DFT results

r2SCAN+rVV10 gives In3Te in R-3m an E_f of -0.17 eV/atom.
DFT (PBEsol) predicts that InGa₅Sb₆ in R3 ((0001) plane strained biaxially by +2%, remaining dimensions unchanged) has a lowest ω_opt(Γ) (< 0 if imaginary) of 36.50 1/cm.
HSE06 + SOC predicts that the In₀.₁₂₅Ga₀.₈₇₅As₀.₂₅P₀.₇₅/AlP interface (substrate: AlAs₀.₁₂₅P₀.₈₇₅(001)) has a conduction band offset ΔEc (positive if lower in the first layer) of -0.594 eV, a valence band offset ΔEv (positive if lower in the second layer) of 0.806 eV, a computed Eg(first layer) of 1.993 eV and a computed Eg(second layer) of 2.206 eV.
TM predicts that Tl incorporated on the In sublattice in InAl₃P₄ in R3m (1 of 4 replaced) has a computed largest energy gap near the Fermi level of 1.058 eV and a computed energy gap between occupied and unoccupied states of 1.058 eV.
DFT (r2SCAN) predicts that Si at an interstitial site in Zr₃Ge in P4₂/n has a binding energy of an extra silicon atom to the host lattice of 0.23 eV, a volume occupied by a single inserted Si atom of 17.8 Å³ and a change in total magnetic moment of the cell on adding one Si atom of 0.00 μB.
N12 predicts that K₂GaH₅ in P4/mmm has a hole effective mass mh* harmonically averaged over directions of 0.763 m_0, a Voigt–Reuss–Hill shear modulus of 16.13 GPa, a Hill Young's modulus EH of 38.90 GPa, a C11 of 43.33 GPa and a C12 of 4.68 GPa.
DFT (r2SCAN) predicts that Hf₂Pd₉Al in P4/mmm has a Vzz(Hf) of 0.31 ×10²¹ V/m², a Hf-site field-gradient asymmetry parameter of 0.00, a magnitude of CQ(Hf) of 25.4 MHz, a highest-frequency Hf NQR line of 5.43 MHz and a Vzz(Al) of -0.03 ×10²¹ V/m².
SevenNet-0 (machine-learned potential) gives HfTiNbN₃ in I4mm (P = 1.5 GPa) a lowest ω_opt(Γ) (< 0 if imaginary) of 85.72 1/cm.
DFT (r2SCAN) gives Ba₂NiSn₃ in Fmmm a real part of the dielectric constant at a wavelength of 633 nm of 4.5 and an imaginary part of the dielectric function at 633 nm of 11.
DFT (r2SCAN) gives CuCdF₆ in R3̄ a magnetic moment per atom of 0.12 μB per atom.
r2SCAN+rVV10 gives Sb₃₈S₆₂ glass (remark: a learned potential made the glass) a volumetric mass density of 3.982 g cm⁻³, an average number of nearest neighbors per atom of 2.55, an average bond length of 2.494 angstrom and a formation energy E_f of -0.182 eV/atom.
DFT (r2SCAN) predicts that TaWFe₄ in F4̄3m has a bare Drude plasma energy of 3.26 eV, an energy of the lowest plasmon mode of 10.84 eV, a solar absorptivity of the opaque material of 38 %, a luminous transmittance of a 10 nm thick film of 14 % and a mean imaginary part of the interband dielectric function from 800 to 2500 nm of 58.
DFT (r2SCAN) gives CaAu12 in I4/mmm a lightness (L*) of 82, a colour parameter a* of 6, a color parameter b* of 15 and a chroma in the CIE L*a*b* colour space of 16.
DFT (r2SCAN) gives NbPd₉Al₂ in P4/mmm a bulk modulus K of 190 GPa.
r2SCAN+SOC predicts that the (112̄0) facet of BaGaSnH in P3m1 (11.3 Å thick layer) (remark: doubtful: it includes the strain energy of another functional's geometry) has a specific surface energy of 0.70 J/m2.
DFT (r2SCAN) predicts that V6FePt in Amm2 has a TMF of 843 K and a magnon energy bandwidth of 481 meV.